Simulation summary

rock-salt AgF by PBE+D3 → cell volume V 122.1 Å³, number of atoms in the cell 8
Ti2Pd2In (space group P4/mbm) by r2SCAN → cell volume V 169.4 Å³, number of formula units Z 2
monoclinic Zr$_3$PdGa$_3$ (space group C2/m) by r2SCAN → cell volume V (Z = 4) 518.8 Å³
Hf3TiNb2N6 (space group P-3m1) by PBEsol → cell volume V (12 atoms) 128.9 Å³
tetragonal YbClF (space group P4/nmm) by r2SCAN → cell volume V 103.0 Å³, number of atoms in the cell 6
monoclinic Ti$_2$O$_2$N (space group C2/c) by r2SCAN → cell volume V 213.4 Å³, number of formula units Z 4
tetragonal K$_2$NaOI (space group P4/mmm) by PBEsol → cell volume V 132.5 Å³, number of formula units Z 1
trigonal GaB$_2$NP$_2$ (space group P3m1) by rSCAN → cell volume V 70.36 Å³, number of formula units Z 1, volume per atom 11.73 Å³
orthorhombic CaRhIr (space group Imma) by r2SCAN → cell volume V (Z = 4) 212.2 Å³, volume per atom 17.68 Å³
monoclinic PbFe$_2$O$_4$ (space group P2$_1$) by HSE06 → cell volume V (28 atoms) 439.9 Å³
ScZrCoSi2 (space group C2/m) by r2SCAN → cell volume V 316.6 Å³, number of atoms in the cell 20
monoclinic Ca$_2$ZrTiO$_6$ (space group C2/m) by PBEsol → cell volume V 239.7 Å³, number of formula units Z 2
trigonal In$_2$Al$_2$N$_3$P (space group P3m1) by SevenNet-l3i5 (machine-learned potential) → cell volume V (8 atoms) 117.6 Å³, volume per atom 14.70 Å³
TlAlPAs (space group Cm) by r2SCAN → cell volume V 398.7 Å³, number of atoms in the cell 16
trigonal TaSiC$_2$ (space group P3m1) by PBE → cell volume V 98.14 Å³, number of atoms in the cell 8
ZrTiPd (space group P4/nmm) by HSE03 → cell volume V 107.6 Å³, number of atoms in the cell 6